1. CaGa3Ge (Cm): r2SCAN formation energy -0.33 eV/atom
2. ordered ZrSe₁.₅S₁.₅ (Pm), at 300 kelvin: r2SCAN+rVV10 frequency below which heat is carried in 100 nm grains (50%) 67 cm-1, frequency below which heat is carried in 100 nm grains (90%) 149 cm-1
3. WSe₂(0001) (P6₃/mmc)/Li₂O(111) (Fm3̄m) junction: r2SCAN+rVV10 with HSE06 band edges valence offset (film less substrate) 0.502 eV, conduction offset (film less substrate) -4.75 eV
4. BaRh2Si2 (I4/mmm): r2SCAN states at the Fermi level 0.23 per eV per atom